Simulation summary

[N12] ZnCu2GeTe4 in No. 121, biaxially strained by +1% in the (110) plane, cell otherwise fixed: energy relative to the unstrained cell = 1.583 meV/atom, mean in-plane stress, positive in tension = 1.150 GPa
[HSE06 hybrid DFT] FeSn2B2O6 in No. 12: computed band gap = 1.90 eV
[r²SCAN+rVV10 with HSE06 band edges] In2Ba4Te2Se5 in No. 127, Mg_In defect, in the growth regime where the defect forms most readily (remark: further charges may be stable): formation energy with Fermi level in mid gap = -0.05 eV
[HSE06 hybrid DFT] EuThF6 in Cmme: computed least direct gap = 3.41 eV, computed band gap with spin-orbit coupling = 3.09 eV